## orthorhombic Sr4CrN4 in Pnma, No. 62
r2SCAN results
me*: 3.60 m_e